First-principles data

monoclinic PdAu₃Al₂ (No. 12); DFT (r2SCAN); plasma energy: 5.74 eV; square root of the mean-square Fermi velocity: 8.52 ×10⁵ m/s; product of electrical resistivity ρ and carrier mean free path λ: 13.4 ×10⁻¹⁶ Ω m²; smallest intraband plasma frequency: 5.08 eV; plasma frequency along the direction where it is highest: 6.15 eV; ρλ along the most favorable axis: 12.0 ×10⁻¹⁶ Ω m²
(1 0 0) tetragonal Zr₂Ge surface (No. 129), film 9.8 angstroms in thickness; DFT (r2SCAN); DOS within ~0.2 eV of E_F: 1.072 states/eV per atom
hexagonal ZrCuSn (No. 186); hybrid DFT (HSE06); lowest q = 0 optical phonon frequency ν_opt (minus sign if imaginary): 81.57 cm-1
monoclinic Co₂Ni₂AgAl₅ (No. 10); DFT-PBEsol; DOS within ~0.2 eV of E_F: 0.511 states/eV per atom
orthorhombic Mg₅Pt₆Zn (No. 65); DFT (r2SCAN); ε′(633 nm): -9.2; dielectric loss factor ε″ at 633 nm wavelength: 17
cubic NaBaHgSb (No. 216), at the lattice parameters of NaCaHgSb; mTASK; theoretical energy band gap: 1.25 eV
orthorhombic SrCoN (No. 62); DFT (r2SCAN); absolute value of the nuclear quadrupole coupling constant of cobalt: 53.7 MHz; highest zero-field quadrupole resonance frequency of the Co nuclei: 11.5 MHz; V_zz at the N nucleus: -0.96 ×10²¹ V/m²; quadrupole asymmetry parameter for nitrogen: 0.89; absolute value of the nuclear quadrupole coupling constant of nitrogen: 0.474 MHz; highest zero-field quadrupole resonance frequency of the N nuclei: 0.461 MHz
tetragonal Sr₄SbAsO (No. 107), T = 300 K; r2SCAN+rVV10; κ_L along a: 2.3 W/(m K); LTC along the b-axis: 2.3 W/(m K); κ_L,c: 1.6 W/(m K)
tetragonal FePd₆Te (No. 123); DFT (r2SCAN); V_zz at the Fe nucleus: -0.11 ×10²¹ V/m²; quadrupole asymmetry parameter for iron: 0.00; V_zz at the Te nucleus: 6.83 ×10²¹ V/m²; quadrupole asymmetry parameter for tellurium: 0.00
rhombohedral CdZn₄S₂Te₃ (No. 160); DFT (r2SCAN); m_h* (harmonic average over directions): 0.273 m₀
monoclinic KFeIrO₆ (No. 5); r2SCAN+U; spacing between the uppermost valence band and the next one of like spin: 0.22 eV
monoclinic Ga₇BN₈ (No. 8), hole-type charge carriers; r2SCAN+SOC; maximum PF/τ at 300 K with a Seebeck coefficient of at least 100 μV/K in magnitude: 13 ×10¹⁰ W/(m K² s)
monoclinic YZrO₃ (No. 5), H interstitial (Hᵢ); the study of a defect (r2SCAN, against HSE06's band edges); defect formation energy E_f (E_F at midgap, most favorable chemical potentials): -0.25 eV
orthorhombic Ca₂InCl₅ (No. 63); r2SCAN+rVV10; D_calc: 2.71 g/cm³; signed distance to the hull of all other phases (positive above): 33 meV/atom; cohesive energy (E_coh): 4.01 eV atom⁻¹
LaRh4In (F-43m); DFT (r2SCAN); plasma energy: 3.57 eV; square root of the mean-square Fermi velocity: 2.77 ×10⁵ m/s; product of electrical resistivity ρ and carrier mean free path λ: 12.5 ×10⁻¹⁶ Ω m²
orthorhombic BaRh₂Si₂ (No. 70); DFT (r2SCAN); mean atomic volume: 20.6 Å³ per atom
cubic MgZn₇Ge₄ (No. 215); WC; mean atomic volume: 18.0 Å³ per atom
ZrHf2PtS8 (P3m1); AK13; theoretical direct band gap: 1.671 eV
tetragonal Dy₂ScInO (No. 123); DFT-PBEsol (remark: doubtful); formation enthalpy: -1.53 eV atom⁻¹
amorphous Si12Sb11Te77; hybrid DFT (HSE06) (remark: a learned potential made the glass); theoretical band gap excluding tail states: 1.311 eV
orthorhombic Cr₄AlB₅ (No. 38); DFT (r2SCAN); mean atomic volume: 8.6 Å³ per atom
tetragonal AgZn₂BO₄ (No. 121), hole-type charge carriers; r2SCAN+SOC (remark: The undoped crystal's own electrons and holes change the coefficient by 10 μV/K or more up to 10¹⁹ per cm³ at 900 K, and the second set's often at heavier doping and lower temperature too. Those values hang on the gap, and on giving electrons and holes the same relaxation time. r2SCAN usually makes a gap too narrow. HSE06 gives these bands a gap of 2.09 eV); thermopower at 600 K for a doping level of 1e+18 cm⁻³: 776 μV K⁻¹; thermopower at 600 K for a doping level of 1e+19 cm⁻³: 580 μV K⁻¹; thermopower at 600 K for a doping level of 1e+20 cm⁻³: 382 μV K⁻¹; thermopower at 600 K for a doping level of 1e+21 cm⁻³: 191 μV K⁻¹
tetragonal ZnIrNbO₆ (No. 102); DFT (r2SCAN); V_zz at the Zn nucleus: -3.55 ×10²¹ V/m²; quadrupole asymmetry parameter for zinc: 0.74; absolute value of the nuclear quadrupole coupling constant of zinc: 10.5 MHz; highest zero-field quadrupole resonance frequency of the Zn nuclei: 2.90 MHz; V_zz at the Nb nucleus: 6.84 ×10²¹ V/m²; quadrupole asymmetry parameter for niobium: 0.66
monoclinic YAgSeS (No. 4); DFT (r2SCAN) (remark: signs depend on the cell's orientation); piezoelectric matrix element d34 (strain-charge form): 3.1 pC/N; piezoelectric matrix element d36 (strain-charge form): -2.4 pC/N